First-principles data

compound, symmetry, system, functional, inelastic lifetime τ of 2 eV electrons from PBEsol-based G0W0 [fs], hot-electron inelastic scattering length at 2 eV by G0W0 starting from PBEsol [nm], G0W0/PBEsol hot-hole lifetime at 2 eV [fs], hole IMFP at 2 eV from PBEsol-based G0W0 [nm], hot-electron inelastic scattering length at 5 eV by G0W0 starting from PBEsol [nm]
NaCaPt4, F-43m, start: PBEsol, G0W0@PBEsol, 6.5, 3.2, 4.6, 1.7, 0.7